Calculated properties

NbAuLi (space group Cmme), at a pressure of 6 GPa / PET-OMat-S (machine-learned potential) (remark: without LO-TO splitting) / highest-frequency Γ mode without LO–TO splitting 462 cm^-1
Lu$_{15}$ScO$_{24}$ (space group C2), 300 K / r2SCAN / percentage ratio of third-order to harmonic forces under classical thermal sampling 14 / percent of heat-carrying phonon scattering due to four-phonon processes 2 / percent of lattice heat conduction due to interband phonon tunneling 5
AgMnPO4 (space group P-1) / r2SCAN+U / elastic modulus c$_{24}$ 17.0 GPa / elastic modulus c$_{25}$ -8.3 GPa / elastic modulus c$_{26}$ 6.8 GPa / elastic modulus c$_{34}$ 17.7 GPa / elastic modulus c$_{35}$ -6.9 GPa / elastic modulus c$_{36}$ -1.6 GPa
Au$_3$Sb$_2$ (space group R-3m) / r2SCAN / imaginary part of the dielectric constant due to interband transitions at 3 eV 6.7 / imaginary part of the dielectric constant due to interband transitions at 5 eV 3.8
Ag2MgGeS4 (space group I-4) / strained cells' stresses (r2SCAN+rVV10) / longitudinal modulus M passed to AMSET 83 GPa
SrMg$_2$As$_2$ (space group P-3m1) / the study of doping limits (r2SCAN+rVV10, against HSE06's band edges) / CBM energy minus n-type Fermi-level pinning energy -0.40 eV / p-type doping limit relative to the valence band maximum -0.24 eV / lower of the n-type and p-type doping limits -0.40 eV
HfZrTiNi$_2$Pd$_2$As$_4$ (space group Pm) / r2SCAN / elastic modulus c$_{44}$ 71.0 GPa / elastic modulus c$_{55}$ 61.7 GPa / elastic modulus c$_{66}$ 74.1 GPa / elastic modulus c$_{15}$ -3.8 GPa / elastic modulus c$_{25}$ 3.4 GPa / elastic modulus c$_{35}$ -9.6 GPa
Sc$_5$Mg$_4$Au (space group P4/mmm) / r2SCAN / net spin moment 0.0 μB per atom
Cs$_3$PaU$_2$Se$_6$ (space group C2/m) / r2SCAN+rVV10 / N(E$_F$) 0.45 per eV per atom
La$_2$CoSn (space group R3m), -0.8% equibiaxial strain in (11-20) / PBEsol (remark: without LO-TO splitting) / highest-frequency Γ mode without LO–TO splitting 194 cm^-1
Pd$_4$Cu$_3$In$_2$(010) surface (space group C2/m), d$_{slab}$ = 6.0 Å / PET-MAD-S 1.6 (machine-learned potential) / surface energy per unit area 1.4 J/m^2
Pt2Mg3 (space group P-3m1) / vdW-DF2 / bulk modulus K 75 GPa